Calculations on Ag2In2SnS6 (C2/m) with DFT-r2SCAN yield an enthalpy of formation of -0.5 eV/atom.